First-principles data

We ran SevenNet-l3i5 (machine-learned potential) on GaAlAsSb (space group P3m1) and found that its unit-cell volume is 108.5 Å³ and its number of formula units Z is 1.
When Ba2TaSnO6 (space group P4/mmm) is calculated with hybrid DFT (HSE06), the unit cell volume is 144.9 Å³ and the number of atoms in the cell is 10.
We ran r²SCAN+D3(BJ) on FrLiHgS2 (space group I-4m2) and found that its cell volume (Z = 2) is 260.7 Å³.
We ran DFT (r2SCAN) on La2Rh4Sn3 (space group Cmce) and found that its unit-cell volume is 742.7 Å³, its number of formula units Z is 4 and its volume per atom is 20.63 Å³.
We ran r²SCAN+rVV10 on C3H10Cl5Hg2N (space group P-1) and found that its conventional cell volume (42 atoms) is 609.0 Å³.
We ran PET-OMat-S (machine-learned potential) on IrRh2Co9 (space group P-62m) and found that its cell volume is 142.9 Å³, its number of atoms in the cell is 12 and its volume per atom is 11.91 Å³.
When C34H28CaN2O8P2 (space group C2) is calculated with r²SCAN+rVV10, the conventional cell volume is 1514 Å³ and the number of atoms in the cell is 150.
When AgCuZnSiTe2Se2 (space group P1) is calculated with hybrid DFT (HSE06), the unit cell volume (8 atoms) is 205.3 Å³.
We ran HSEsol on InAl3P4 (space group P-43m) and found that its unit cell volume is 170.5 Å³ and its number of formula units Z is 1.
When Nd2EuS4 (space group I-42d) is calculated with r²SCAN+rVV10, the cell volume V is 633.6 Å³ and the number of formula units Z is 4.
When FeNiSi (space group P6_3/mmc) is calculated with DFT (r2SCAN) (remark: doubtful), the volume of the conventional unit cell (6 atoms) is 67.04 Å³.
We ran DFT (PBE) on TaVSe5 (space group Pm) and found that its conventional cell volume is 188.0 Å³, its number of atoms in the cell is 7 and its volume per atom is 26.85 Å³.